DFT results

Ru3Al2Si (space group Cmmm); r2SCAN meta-GGA; unit cell volume 154.7 Å³; number of formula units Z 2
SnAs2S (space group P21/m); r2SCAN+rVV10; unit cell volume (Z = 4) 384.0 Å³; volume per atom 24.00 Å³
As2 Ca1 Na2 Zn1 (space group Pmc21); r2SCAN meta-GGA; unit cell volume (12 atoms) 262.8 Å³; volume per atom 21.90 Å³
Nb3 S4 Se4 V1 (space group P3m1); PBE+D3(BJ); unit cell volume (12 atoms) 233.1 Å³
Li1 Pt1 V1 Zn1 (space group F-43m); HSE06 hybrid DFT; unit cell volume 212.4 Å³; number of atoms in the cell 16
Mn3AgC (space group Pm-3m); r2SCAN meta-GGA; unit cell volume 67.40 Å³; number of formula units Z 1
Pb3 S2 Se2 Sn1 (space group Cmmm); DFT (PBEsol); unit cell volume 424.6 Å³; number of atoms in the cell 16
Hf1 O4 Pb1 (space group Cmmm); r2SCAN meta-GGA; unit cell volume (Z = 2) 159.6 Å³
orthorhombic DyCrO3; r2SCAN+rVV10; unit cell volume 215.4 Å³; number of formula units Z 4
In1 La1 Mg1 Sr1 (space group P4mm); r2SCAN meta-GGA; unit cell volume 132.8 Å³; number of formula units Z 1
WC-type TaC (space group P-6m2); DFT (PBEsol); unit cell volume 22.67 Å³; number of formula units Z 1
Nb8Fe (space group I4/mmm); DFT (PBEsol); unit cell volume (Z = 2) 298.5 Å³
Br6 Cs1 Ni1 Rh1 (space group P312); r2SCAN+U+rVV10; unit cell volume 297.6 Å³; number of atoms in the cell 9
Ge5 Si7 (space group Cm); PET-MAD-S 1.6 (machine-learned potential); unit cell volume 508.3 Å³; number of formula units Z 2; volume per atom 21.18 Å³
In2BiSe (space group P21/c); r2SCAN+rVV10; unit cell volume (16 atoms) 516.2 Å³; volume per atom 32.26 Å³
tetragonal CsAuCl3 perovskite; r2SCAN0; unit cell volume (20 atoms) 622.6 Å³